At the r²SCAN+U level, Hg1 Ni1 O6 Os1 (P312, trigonal) shows a calculated band gap of 0.19 eV.
At the HSE06 level, C<sub>34</sub>H<sub>22</sub>N<sub>2</sub>S<sub>6</sub> (P-1, triclinic) shows a calculated band gap of 0.92 eV.
According to HSE06, Ge1 Ru3 V2 (Cmmm, orthorhombic) has a calculated band gap of 0.00 eV.
According to HSE12s, Cs2TiBr4Cl2 (I4/mmm) has a calculated band gap of 2.81 eV.
According to r2SCAN, Co1 Ga4 Y1 (Pmma, orthorhombic) has a calculated band gap of 0.00 eV.
According to HSE06, Ni1 O6 W1 Zn2 (P2<sub>1</sub>/c, monoclinic) has a calculated band gap of 3.60 eV.
At the GW (G₀W₀@r²SCAN) level, α-SnSe (Pnma) shows a calculated band gap of 1.28 eV. Measurements on it find a band gap of 0.9 eV (orthorhombic).
According to HSE06, F1 O4 P1 W1 (C2/c, monoclinic) has a calculated band gap of 2.03 eV.
At the AM05 level, Ba2 I1 P1 (R-3m, rhombohedral) shows a calculated band gap of 1.29 eV.
At the HSE06 level, Cs4NaPu3Br12 (Im-3m) shows a calculated band gap of 0.00 eV.
According to SOGGA, As1 La1 N1 Zn1 (R3m, rhombohedral) has a calculated band gap of 0.00 eV.
According to HSE06, B7 Mg3 O13 S1 (I-4c2, tetragonal) has a calculated band gap of 2.06 eV.